Crystal & Symmetry & System & Theory & Remark & Result \\
\hline
rhombohedral Zn₂Sc₂O₅ & R3m, No. 160 & - & hybrid DFT (HSE06) & - & ε_inf 3.76; lowest Γ-point optical vibrational wavenumber 81 cm^-1; maximum phonon frequency ω_max at Γ (with NAC) 783 cm^-1 \\
tetragonal YBiOS₂ & P4/nmm, No. 129 & - & r2SCAN and r2SCAN+rVV10 & - & ε_inf 12.1; ε0 − ε∞ 89.7; optical index n 3.49; n_max − n_min 1.309; sub-bandgap reflectance 0.307; clamped-ion polarisability 20.0 Å³ per formula unit \\
trigonal BaIrSbO₆ & P312, No. 149 & - & r2SCAN and HSE06 & - & ε_inf 4.16; ε0 − ε∞ 6.87; optical index n 2.04; n_max − n_min 0.353; sub-bandgap reflectance 0.117; clamped-ion polarisability 17.2 Å³ per formula unit \\
trigonal Y₂Sc₄S₉ & P3̄c1, No. 165 & - & DFT (r2SCAN) & - & ε_inf 6.73; ε0 − ε∞ 12.2; optical index n 2.59; n_max − n_min 0.012; sub-bandgap reflectance 0.197; clamped-ion polarisability 53.0 Å³ per formula unit \\
monoclinic Ca₃AlN₃ & P2₁/c, No. 14 & - & DFT (r2SCAN) & - & ε_inf 5.27; lowest Γ-point optical vibrational wavenumber 85 cm^-1; maximum phonon frequency ω_max at Γ (with NAC) 742 cm^-1; ω_min of the polar optical modes 93 cm^-1; birefringence in the static limit 0.84 \\
Zn2O(SO4) & C2/m & - & DFT (r2SCAN) & has imaginary modes & ε_inf 2.90; optical index n 1.70; n_max − n_min 0.068; sub-bandgap reflectance 0.068; clamped-ion polarisability 9.20 Å³ per formula unit; max. polar LO freq. 1283 cm^-1 \\
hexagonal samarium(III) phosphate & P6₄22, No. 181 & - & hybrid DFT (HSE06) & - & ε_inf 2.69; optical index n 1.64; n_max − n_min 0.090; sub-bandgap reflectance 0.059; clamped-ion polarisability 7.73 Å³ per formula unit \\
monoclinic PtSnS₄ & C2/m, No. 12 & - & hybrid DFT (HSE06) & - & ε_inf 8.47; optical index n 2.91; n_max − n_min 0.813; sub-bandgap reflectance 0.239; clamped-ion polarisability 21.4 Å³ per formula unit \\
fergusonite LuNbO4 & C2/c & - & DFT (r2SCAN) & - & ε_inf 4.62; ε0 − ε∞ 15.5; optical index n 2.15; n_max − n_min 0.123; sub-bandgap reflectance 0.133; clamped-ion polarisability 9.29 Å³ per formula unit \\
rhombohedral RbErS₂ & R3̄m, No. 166 & - & r2SCAN and r2SCAN+rVV10 & - & ε_inf 4.49; ε0 − ε∞ 6.29; optical index n 2.12; n_max − n_min 0.206; sub-bandgap reflectance 0.129; clamped-ion polarisability 13.5 Å³ per formula unit \\
monoclinic BaAsS₃ & P2₁/c, No. 14 & - & hybrid DFT (HSE06) & - & ε_inf 4.73; optical index n 2.17; n_max − n_min 0.043; sub-bandgap reflectance 0.137; clamped-ion polarisability 18.0 Å³ per formula unit \\
tetragonal FeIn(AsO₄)₂ & I4̄m2, No. 119 & - & r2SCAN+U and HSE06 & - & ε_inf 4.10; ε0 − ε∞ 12.8; optical index n 2.03; n_max − n_min 0.167; sub-bandgap reflectance 0.115; clamped-ion polarisability 16.7 Å³ per formula unit \\
monoclinic SrV₃O₈ & C2/m, No. 12 & - & r2SCAN+U and HSE06 & - & ε_inf 4.12; optical index n 2.03; n_max − n_min 0.194; sub-bandgap reflectance 0.115; clamped-ion polarisability 20.6 Å³ per formula unit; max. polar LO freq. 1003 cm^-1 \\
Sn(SeO3)2 & Pa-3 & - & DFT (r2SCAN) & - & ε_inf 3.24; ε0 − ε∞ 3.25; optical index n 1.80; n_max − n_min 0.000; sub-bandgap reflectance 0.082; clamped-ion polarisability 14.2 Å³ per formula unit \\
tetragonal RbNi(CN)₂Br & I4/mmm, No. 139 & - & r2SCAN and HSE06 & has imaginary modes & ε_inf 3.03; optical index n 1.74; n_max − n_min 0.032; sub-bandgap reflectance 0.073; clamped-ion polarisability 13.8 Å³ per formula unit; max. polar LO freq. 2202 cm^-1 \\
hexagonal tungsten sulfide selenide & P6̄m2, No. 187 & - & r2SCAN and r2SCAN+rVV10 & - & ε_inf 11.3; ε0 − ε∞ 0.08; optical index n 3.36; n_max − n_min 1.305; sub-bandgap reflectance 0.293; clamped-ion polarisability 10.7 Å³ per formula unit \\
BaFe2O4 & Cmc21 & - & r2SCAN+U and HSE06 & - & ε_inf 3.91; ε0 − ε∞ 7.16; optical index n 1.98; n_max − n_min 0.075; sub-bandgap reflectance 0.108; clamped-ion polarisability 12.8 Å³ per formula unit \\
tetragonal LaMg₂H₇ & P4₁2₁2, No. 92 & - & hybrid DFT (HSE06) & - & ε_inf 5.38; optical index n 2.32; n_max − n_min 0.026; sub-bandgap reflectance 0.158; clamped-ion polarisability 13.6 Å³ per formula unit \\
BaCuAs2O7 & P21/c & - & r2SCAN and HSE06 & - & ε_inf 3.08; ε0 − ε∞ 4.58; optical index n 1.76; n_max − n_min 0.073; sub-bandgap reflectance 0.075; clamped-ion polarisability 15.7 Å³ per formula unit \\
VSiO(PO4)2 & P4/ncc & - & r2SCAN+U and HSE06 & - & ε_inf 2.76; ε0 − ε∞ 2.58; optical index n 1.66; n_max − n_min 0.023; sub-bandgap reflectance 0.062; clamped-ion polarisability 13.7 Å³ per formula unit \\
monoclinic Ca₂RuF₈ & C2/m, No. 12 & - & hybrid DFT (HSE06) & - & ε_inf 2.36; optical index n 1.54; n_max − n_min 0.055; sub-bandgap reflectance 0.045; clamped-ion polarisability 11.0 Å³ per formula unit \\
NiTi(PO4)2 & R3 & - & hybrid DFT (HSE06) & - & ε_inf 3.33; optical index n 1.82; n_max − n_min 0.012; sub-bandgap reflectance 0.085; clamped-ion polarisability 14.9 Å³ per formula unit \\
monoclinic bismuth iron molybdate & C2/c, No. 15 & structure relaxed with r2SCAN+D4 & hybrid DFT (HSE06) & on the structure from r²SCAN+D4 & ε_inf 5.15 \\
InS & R3m & - & DFT (r2SCAN) & - & ε_inf 10.2; ε0 − ε∞ 25.4; optical index n 3.20; n_max − n_min 0.197; sub-bandgap reflectance 0.274; clamped-ion polarisability 8.71 Å³ per formula unit \\
tetragonal Ba₃CoO₅ & I4/mcm, No. 140 & - & r2SCAN+U and HSE06 & has imaginary modes & ε_inf 4.24; optical index n 2.06; n_max − n_min 0.077; sub-bandgap reflectance 0.120; clamped-ion polarisability 19.2 Å³ per formula unit; max. polar LO freq. 714 cm^-1 \\
Li5NCl2 & R-3m & - & DFT (r2SCAN) & - & ε_inf 3.38; ε0 − ε∞ 6.39; optical index n 1.84; n_max − n_min 0.021; sub-bandgap reflectance 0.087; clamped-ion polarisability 11.4 Å³ per formula unit \\
monoclinic Y₄MnS₇ & Cm, No. 8 & - & r2SCAN and HSE06 & - & ε_inf 6.26; ε0 − ε∞ 23.4; optical index n 2.50; n_max − n_min 0.077; sub-bandgap reflectance 0.184; clamped-ion polarisability 40.2 Å³ per formula unit \\
rhombohedral ScCrS₃ & R3̄, No. 148 & - & hybrid DFT (HSE06) & - & ε_inf 8.17; optical index n 2.86; n_max − n_min 0.027; sub-bandgap reflectance 0.232; clamped-ion polarisability 16.1 Å³ per formula unit \\
Ba3Tm2O5Cl2 & I4/mmm & - & hybrid DFT (HSE06) & - & ε_inf 3.48; optical index n 1.87; n_max − n_min 0.011; sub-bandgap reflectance 0.091; clamped-ion polarisability 25.5 Å³ per formula unit \\
rhombohedral C₁₂H₂₄INaO₆ & R3̄, No. 148 & - & r2SCAN and r2SCAN+rVV10 & - & ε_inf 2.51; optical index n 1.59; n_max − n_min 0.034; sub-bandgap reflectance 0.051; clamped-ion polarisability 32.1 Å³ per formula unit; max. polar LO freq. 3118 cm^-1 \\
trigonal YCu₂ScO₄ & P3̄m1, No. 164 & - & DFT (r2SCAN) & - & ε_inf 5.09; ε0 − ε∞ 7.75; optical index n 2.26; n_max − n_min 0.171; sub-bandgap reflectance 0.149; clamped-ion polarisability 15.5 Å³ per formula unit \\
trigonal NiMn₂O₈ & P3̄, No. 147 & - & hybrid DFT (HSE06) & - & ε_inf 4.31; optical index n 2.08; n_max − n_min 0.116; sub-bandgap reflectance 0.122; clamped-ion polarisability 17.9 Å³ per formula unit \\